- glassy C3H2 (2.467 g/cc): r²SCAN+rVV10 (remark: a learned potential made the glass; the glass is under strong stress) Cahill-Pohl minimum thermal conductivity at 300 K 2.1 W/(m K), Cahill-Pohl minimum thermal conductivity at high temperature 5.5 W/(m K), longitudinal speed of sound 13.7 km/s, transverse speed of sound 7.80 km/s
- glassy Si-N (11 at.% N, balance Si, 2.512 g/cc): r²SCAN+rVV10 (remark: a learned potential made the glass) Cahill-Pohl minimum thermal conductivity at 300 K 1.1 W/(m K), Cahill-Pohl minimum thermal conductivity at high temperature 1.4 W/(m K), longitudinal speed of sound 7.99 km/s, transverse speed of sound 4.47 km/s
- glassy silicon zirconium oxynitride (Si0.9Zr0.1O0.348N1.101): r²SCAN+rVV10 (remark: a learned potential made the glass) Cahill-Pohl minimum thermal conductivity at 300 K 1.5 W/(m K), Cahill-Pohl minimum thermal conductivity at high temperature 2.0 W/(m K), longitudinal speed of sound 8.68 km/s, transverse speed of sound 4.96 km/s
- glassy Sn0.49Zn0.26Al0.18In0.07O1.62: r²SCAN+rVV10 (remark: a learned potential made the glass) Cahill-Pohl minimum thermal conductivity at 300 K 1.0 W/(m K), Cahill-Pohl minimum thermal conductivity at high temperature 1.1 W/(m K), longitudinal speed of sound 5.31 km/s, transverse speed of sound 2.79 km/s
- glassy In0.79Zn0.11Zr0.1O1.5: r²SCAN+rVV10 (remark: a learned potential made the glass) Cahill-Pohl minimum thermal conductivity at 300 K 0.90 W/(m K), Cahill-Pohl minimum thermal conductivity at high temperature 1.0 W/(m K), longitudinal speed of sound 5.05 km/s, transverse speed of sound 2.51 km/s
- glassy Sn0.58Ga0.22Al0.2O1.79: r²SCAN+rVV10 (remark: a learned potential made the glass) Cahill-Pohl minimum thermal conductivity at 300 K 1.1 W/(m K), Cahill-Pohl minimum thermal conductivity at high temperature 1.2 W/(m K), longitudinal speed of sound 5.65 km/s, transverse speed of sound 2.98 km/s
- glassy Te0.76P0.13Se0.11: r²SCAN+rVV10 (remark: a learned potential made the glass; its conductivities tend to be high) Cahill-Pohl minimum thermal conductivity at 300 K 0.24 W/(m K), Cahill-Pohl minimum thermal conductivity at high temperature 0.24 W/(m K), longitudinal speed of sound 2.20 km/s, transverse speed of sound 1.18 km/s
- glassy In0.5Ga0.3Ge0.2O1.6: r²SCAN+rVV10 (remark: a learned potential made the glass) Cahill-Pohl minimum thermal conductivity at 300 K 0.92 W/(m K), Cahill-Pohl minimum thermal conductivity at high temperature 1.0 W/(m K), longitudinal speed of sound 4.99 km/s, transverse speed of sound 2.52 km/s
- glassy Si0.73P0.16B0.11O2.02: r²SCAN+rVV10 (remark: a learned potential made the glass) Cahill-Pohl minimum thermal conductivity at 300 K 0.98 W/(m K), Cahill-Pohl minimum thermal conductivity at high temperature 1.1 W/(m K), longitudinal speed of sound 5.35 km/s, transverse speed of sound 3.21 km/s
- amorphous Ta57Hf29Al14 oxide: r²SCAN+rVV10 (remark: a learned potential made the glass) Cahill-Pohl minimum thermal conductivity at 300 K 0.83 W/(m K), Cahill-Pohl minimum thermal conductivity at high temperature 0.90 W/(m K), longitudinal speed of sound 4.26 km/s, transverse speed of sound 2.35 km/s
- a-Si0.79Al0.21O1.35N0.36: r²SCAN+rVV10 (remark: a learned potential made the glass) Cahill-Pohl minimum thermal conductivity at 300 K 1.3 W/(m K), Cahill-Pohl minimum thermal conductivity at high temperature 1.6 W/(m K), longitudinal speed of sound 7.28 km/s, transverse speed of sound 4.29 km/s
- glassy hafnium lutetium oxynitride (Hf0.82Lu0.18O0.764N0.764): r²SCAN+rVV10 (remark: a learned potential made the glass) Cahill-Pohl minimum thermal conductivity at 300 K 0.88 W/(m K), Cahill-Pohl minimum thermal conductivity at high temperature 0.97 W/(m K), longitudinal speed of sound 4.78 km/s, transverse speed of sound 2.48 km/s